GaSc in Cmmm, No. 65
functional: DFT (r2SCAN)
remark: metallic, and in good metals electrons carry most of the heat
K/G: 1.81
longitudinal elastic wave velocity (vl): 5.36 km s⁻¹
transverse sound velocity: 3.02 km s⁻¹
mean sound speed: 3.36 km s⁻¹
characteristic Debye temperature Θ: 377 K
κL,min: 0.90 W/m·K

AlLaTe2 in Pm, No. 6
functional: r2SCAN+rVV10
elastic constant C44: 36.2 GPa
elastic constant C55: 35.6 GPa
elastic constant C66: 50.3 GPa
elastic constant C15: -3.4 GPa
elastic constant C25: -2.0 GPa
elastic constant C35: -5.7 GPa

Ca2Ni7 in R-3m
functional: DFT (r2SCAN)
remark: the magnetic order is undecided
net magnetic moment μ: 0.33 Bohr magnetons per atom

Gd2MoO2 in I4/mmm, No. 139
functional: PBEsol+DMFT
largest screened d-shell local moment in the paramagnetic phase: 4.083 μ_B
largest instantaneous d-shell moment m_inst: 4.196 μ_B

Cr8V in I4/mmm, No. 139
functional: DFT (r2SCAN)
elastic constant C11: 293 GPa
elastic constant C12: 25.5 GPa
elastic constant C13: 28.8 GPa
elastic constant C33: 305 GPa
elastic constant C44: 92.1 GPa
elastic constant C66: 80.0 GPa

Bi4IrPt in P2/m, No. 10
functional: r2SCAN+rVV10
Bi 6p orbital occupancy per atom: 3.1
barycentre of the filled part of the Bi 6p band referenced to the Fermi energy: -3.09 eV

Co2HfSi2 in I4/mmm, No. 139
functional: DFT (r2SCAN)
average formation energy E_f for a vacancy set: 2.02 eV

B4FeMo3 in Pm, No. 6
functional: HISS
net magnetic moment μ: 0.49 Bohr magnetons per atom

melt-quenched amorphous W4N
functional: DFT (r2SCAN)
remark: a learned potential made the glass; this method failed its lab check
combined electronic and vibrational thermal conductivity at 100 K: 1.92 W/m·K
combined electronic and vibrational thermal conductivity at 150 K: 2.68 W/m·K
combined electronic and vibrational thermal conductivity at 200 K: 3.40 W/m·K
combined electronic and vibrational thermal conductivity at 250 K: 4.11 W/m·K
combined electronic and vibrational thermal conductivity at 400 K: 6.31 W/m·K
combined electronic and vibrational thermal conductivity at 500 K: 7.83 W/m·K

La4RhZn3 in P4/mmm, No. 123
functional: DFT (r2SCAN)
volume-specific absorption cross-section σ_abs/V of a small sphere in H₂O (400–700 nm): 19 μm²/μm³
volume-specific absorption cross-section σ_abs/V of a small sphere in H₂O (700–1350 nm): 5.4 μm²/μm³

AcCrGeO6 in P-31c, No. 163
functional: r2SCAN+U shifted to the HSE06 gap
computed absorption onset energy minus bandgap: 0.07 eV
lowest photon energy with direct absorption coefficient α_dir ≥ 10 μm⁻¹: 2.64 eV
direct-transition absorption coefficient α(589 nm): 0.00 per μm
limiting efficiency of a 0.5-micrometre-thick solar cell based on the direct absorption spectrum: 13.6 %

In5La in Immm, No. 71
functional: DFT (r2SCAN)
unscreened free-electron (Drude) plasma energy: 5.55 eV
minimum Drude plasma frequency over polarization directions: 5.45 eV
lowest plasmon energy ħω_pl: 11.62 eV
localized surface plasmon resonance quality factor −ε1/ε2 at 633 nm: 0.84
opaque-surface solar absorptance α_sol: 25 %
luminous transmittance of a 10 nm thick film: 16 %